WReB (space group Fmmm, orthorhombic); DFT (r2SCAN); unit-cell volume (24 atoms): 284.6 Å³
Sc2AsSe (space group P63/mmc); DFT (r2SCAN); unit cell volume: 165.2 Å³; number of formula units Z: 2
FeRu3Zn2Pb2 (space group I4mm, tetragonal); DFT (PBE); cell volume V (16 atoms): 260.6 Å³
Bi4Nb10WTcO36 (space group P-1); DFT (r2SCAN); unit cell volume: 666.6 Å³; number of formula units Z: 1; volume per atom: 12.82 Å³
ScSbSeTe2 (space group R3m, rhombohedral); PET-OMat-S+D3(BJ) (machine-learned potential); unit cell volume (hexagonal axes, 30 atoms): 835.0 Å³
NbV2Pd8 (space group C2/m, monoclinic); DFT (r2SCAN); unit-cell volume: 327.6 Å³; number of atoms in the cell: 22
InAu2ZnGa (space group P3m1, trigonal); HSE03 (remark: doubtful: it relaxed to a cell whose proportions differ from the given one's by over 8%); cell volume V: 99.27 Å³; number of formula units Z: 1
Fe5MnNi6 (space group Immm); DFT (PBEsol); volume of the conventional unit cell (24 atoms): 259.2 Å³
RbAuUSe3 (space group Cmcm, orthorhombic); r²SCAN+rVV10; cell volume: 672.2 Å³; number of atoms in the cell: 24
NaLi2AgI4 (space group Aem2); hybrid DFT (HSE06); unit cell volume (Z = 4): 1164 Å³
Ta2Ir5Co (space group Amm2); PET-OMat-S (machine-learned potential); cell volume: 235.4 Å³; number of formula units Z: 2; volume per atom: 14.71 Å³
Ca3AsBr3 (space group Pm-3m, cubic); DFT (PBEsol); unit-cell volume (Z = 1): 201.4 Å³; volume per atom: 28.77 Å³
K2SnAs2 (space group Ibam); DFT (r2SCAN); unit cell volume: 679.3 Å³; number of atoms in the cell: 20
CaLi4Sb2 (space group R-3m); DFT (PBEsol); unit cell volume (hexagonal axes): 444.6 Å³; number of formula units Z: 3
ordered Al1.5Ga1.5N2Sb (space group P3m1, trigonal); rVV10; unit-cell volume: 197.0 Å³; number of atoms in the cell: 12; volume per atom: 16.42 Å³
HfZrN2 (space group P4/mmm, tetragonal); DFT (PBEsol); unit-cell volume: 46.25 Å³; number of formula units Z: 1
SrTl (space group Pm-3m, cubic); DFT (r2SCAN); unit-cell volume (2 atoms): 67.16 Å³
PdCu3 (space group P63/mmc, hexagonal); DFT (LDA); cell volume (8 atoms): 94.77 Å³; volume per atom: 11.85 Å³
ordered Cd0.6Zn0.4Te0.2Se0.8 (space group Cm, monoclinic); DFT (r2SCAN); cell volume V (20 atoms): 546.0 Å³
K5AuPBi (space group P63mc); PET-MAD-S 1.6+D3(BJ) (machine-learned potential); volume of the conventional unit cell (Z = 2): 569.2 Å³; volume per atom: 35.57 Å³
PdPt2Cu (space group Imma, orthorhombic); DFT (r2SCAN); unit-cell volume: 229.8 Å³; number of formula units Z: 4; volume per atom: 14.36 Å³
W3P2N (space group R32); PET-MAD-S 1.6 (machine-learned potential); cell volume (hexagonal axes, Z = 3): 234.5 Å³; volume per atom: 13.03 Å³
vacancy-ordered double perovskite Cs2TeCl6 (space group Fm-3m, cubic); r²SCAN+rVV10; volume of the conventional unit cell: 1117 Å³; number of formula units Z: 4
wurtzite AlSb (space group P63mc, hexagonal); DFT (LDA); volume of the unit cell (4 atoms): 113.7 Å³